| Crystal | Theory | Work of separation [J/m²] | Shortest distance across [Å] | Interface dipole [eV] |
|---|---|---|---|---|
| Pm-3m strontium titanate (100) covered by Pm-3m rubidium calcium fluoride (100) | r²SCAN+rVV10 | 1.13 | 2.02 | -1.72 |